{"compound": "triclinic In₄As₂S₃", "space_group": "P1, no. 1", "method": "r2SCAN+rVV10", "magnetic moment [μB/formula unit]": 0.00}
{"compound": "trigonal AgCdMnCl₆", "space_group": "P3̄1c, no. 163", "method": "r2SCAN+U", "magnetic moment [μB/formula unit]": 4.00}
{"compound": "monoclinic ZnGeSiO₅", "space_group": "P2₁, no. 4", "method": "r2SCAN+rVV10", "magnetic moment [μB/formula unit]": 0.00}
{"compound": "tetragonal SrCu₂S₂", "space_group": "I4/mmm, no. 139", "method": "HSEsol", "magnetic moment [μB/formula unit]": 0.00}
{"compound": "cubic Sn₁₂Ge₅", "space_group": "Fd3̄m, no. 227", "method": "r2SCAN", "magnetic moment [μB/formula unit]": 0.00}
{"compound": "tetragonal Gd₂BiO₂", "space_group": "I4/mmm, no. 139", "method": "MVS", "remark": "other calculations of this phase find no net moment", "magnetic moment [μB/formula unit]": 13.97}
{"compound": "tetragonal CsCuZnTe₂", "space_group": "I4̄m2, no. 119", "method": "r2SCAN", "magnetic moment [μB/formula unit]": 0.00}
{"compound": "orthorhombic Rb₃PO₄", "space_group": "Pnma, no. 62", "method": "r2SCAN", "magnetic moment [μB/formula unit]": 0.00}
{"compound": "PbNiC2O6", "space_group": "R-3m", "method": "PBEsol", "remark": "another spin order may be lower", "magnetic moment [μB/formula unit]": 2.0}
{"compound": "orthorhombic AgMgF₃", "space_group": "Imma, no. 74", "method": "r2SCAN", "magnetic moment [μB/formula unit]": 0.00}
{"compound": "orthorhombic Pt₆HgIn₅", "space_group": "Imm2, no. 44", "method": "r2SCAN+rVV10", "magnetic moment [μB/formula unit]": 0.00}
{"compound": "PtS2", "space_group": "Fd-3m", "method": "r2SCAN+rVV10", "magnetic moment [μB/formula unit]": 0.00}
{"compound": "Ba5Mg4Eu4", "space_group": "I4/m", "method": "PBE+U", "remark": "another spin order may be lower", "magnetic moment [μB/formula unit]": 31.77}
{"compound": "Ca2La2Mn2O9", "space_group": "P321", "method": "HSE06", "remark": "the magnetic order is undecided", "magnetic moment [μB/formula unit]": 2.00}
{"compound": "rhombohedral CrGaF₆", "space_group": "R3̄, no. 148", "method": "PBEsol+U", "magnetic moment [μB/formula unit]": 3.00}
{"compound": "LaCoO3", "space_group": "Imma", "method": "r2SCAN", "remark": "another spin order may be lower", "magnetic moment [μB/formula unit]": 2.00}
{"compound": "cubic CoAl₂", "space_group": "Fd3̄m, no. 227", "method": "r2SCAN", "magnetic moment [μB/formula unit]": 0.00}
{"compound": "hexagonal TiN", "space_group": "P6̄m2, no. 187", "method": "LDA", "magnetic moment [μB/formula unit]": 0.00}
{"compound": "CrS2", "space_group": "P-3m1", "method": "r2SCAN+SOC", "magnetic moment [μB/formula unit]": 2.13}
{"compound": "cubic MnGa", "space_group": "Pm3̄m, no. 221", "method": "LDA", "remark": "not the ground state", "magnetic moment [μB/formula unit]": 0.00}
{"compound": "monoclinic RbFeS₂", "space_group": "C2/c, no. 15", "method": "r2SCAN+rVV10", "magnetic moment [μB/formula unit]": 0.00}
{"compound": "InAl3Te6", "space_group": "P1", "method": "HSE06", "magnetic moment [μB/formula unit]": 0.00}
{"compound": "Rb2NaYCl6", "space_group": "Fm-3m", "method": "r2SCAN", "magnetic moment [μB/formula unit]": 0.00}
{"compound": "trigonal VFe₃Al₂", "space_group": "P3̄m1, no. 164", "method": "r2SCAN", "remark": "the magnetic order is undecided", "magnetic moment [μB/formula unit]": 0.00}